Simulation summary

| crystal | symmetry | method | net magnetic moment [μB per atom] |
|---|---|---|---|
| HfMo2 | Fd-3m | r2SCAN+rVV10 | 0.0 |
| BiCuW2O8 | P2/c | HSE06 | 0.0 |